DFT results

Crystal & Symmetry & System & Method & Result \\
\hline
monoclinic Mo$_{2}$O$_{9}$Zn$_{3}$ & P2$_{1}$/m & N-for-O substitution, site 2e at 0.34 0.25 0.74 & r²SCAN with HSE06 band edges & E$_{c}$ − ε(2+/3+) 4.43 eV; ε(1−/0) − E$_{v}$ 1.63 eV; E$_{c}$ − ε(1−/0) 2.86 eV \\
triclinic AlCu$_{4}$In$_{3}$Se$_{8}$ & P1 & - & r2SCAN & square of the largest thickness-shear coupling factor k 0.3 %; highest transverse thin-film piezoelectric coefficient e$_{31}$,f 0.13 C m⁻²; maximum harvesting FOM (e$_{31}$,f)²/(ε_0ε_r) 0.15 GPa \\
CoAl2 & P-62m & - & r2SCAN & plasma frequency 3.99 eV; RMS Fermi velocity 5.03 ×10⁵ m/s; λ × ρ$_{0}$ 17.3 ×10⁻¹⁶ Ω m²; ω$_{p}$,min 3.09 eV; largest principal plasma frequency 4.38 eV; figure of merit ρλ along the optimal transport axis 15.2 ×10⁻¹⁶ Ω m² \\
C2H2O4Pb & P212121 & - & r²SCAN+rVV10 and r²SCAN & electron Fröhlich parameter α$_{e}$ 11.9; hole Fröhlich coupling constant 5.91; averaged LO-phonon energy E$_{LO}$ 36 meV \\
monoclinic PdSrTe$_{3}$Zr & P2$_{1}$/m & - & r²SCAN+rVV10 & occupation n_4d per Pd atom 9.4; E$_{F}$-referenced center of mass of the occupied Pd 4d partial DOS -2.85 eV; occupation n_4d per Zr atom 2.9; E$_{F}$-referenced center of mass of the occupied Zr 4d partial DOS -3.09 eV; occupation n_5s per Te atom 1.8; E$_{F}$-referenced center of mass of the occupied Te 5s partial DOS -11.75 eV \\
orthorhombic Al$_{2}$PtRu$_{2}$Ti & Cmmm & - & vdW-DF3-opt2 & formation energy -0.87 eV atom⁻¹ \\
(010) orthorhombic CO$_{2}$Sc$_{3}$ surface & Immm & - & r2SCAN & r2SCAN-calculated energy of nondissociative adsorption of N$_{2}$ -0.43 eV \\
ZrTi5Mn4 & P4/mmm & - & r2SCAN & interband ε$_{2}$ at 3 eV 21; interband ε$_{2}$ at 5 eV 9.6 \\